| compound | symmetry | method | result |
|---|---|---|---|
| Sr2H2Po | No. 139 | r²SCAN | volume of the conventional unit cell 235.7 Å³; number of atoms in the cell 10 |
| SbH4Br | No. 129 | DFT-LDA | volume of the conventional unit cell (Z = 2) 162.9 Å³; volume per atom 13.58 Å³ |
| YScInN3 | P3m1 | GGA-PBE | volume of the conventional unit cell (Z = 1) 78.51 Å³ |
| LiGdSn | No. 216 | GGA-PBE | volume of the conventional unit cell 293.4 Å³; number of atoms in the cell 12; volume per atom 24.45 Å³ |
| Li2TaNbO6 | No. 15 | MACE-MPA-0+D3(BJ) (machine-learned potential) | volume of the conventional unit cell (40 atoms) 478.3 Å³ |
| PdNiSi2 | No. 31 | MACE-MPA-0 (machine-learned potential) | volume of the conventional unit cell 107.9 Å³; number of atoms in the cell 8 |
| BeGeO3 | No. 12 | r²SCAN | volume of the conventional unit cell (20 atoms) 169.8 Å³ |
| Ga2AlP2As | No. 119 | DFT-LDA | volume of the conventional unit cell 249.6 Å³; number of atoms in the cell 12 |
| LiCrTiO4 | Imma | HSE | volume of the conventional unit cell (28 atoms) 285.6 Å³ |
| Co3CdN | No. 221 | revPBE | volume of the conventional unit cell 58.15 Å³; number of formula units Z 1 |
| FePtB2 | No. 26 | GGA-PBEsol | volume of the conventional unit cell (Z = 2) 72.72 Å³; volume per atom 9.090 Å³ |
| EuPd3B | No. 221 | PET-OMat-S (machine-learned potential) | volume of the conventional unit cell (Z = 1) 83.46 Å³; volume per atom 16.69 Å³ |